Calculated properties

[r2SCAN meta-GGA] orthorhombic BiBO3 (bismuth orthoborate) (No. 19): EST (electron) = 0.66 eV, electron polaron level depth (E_CBM − ε_pol) = 2.41 eV, Bi-centered electron polaron level depth = 2.41 eV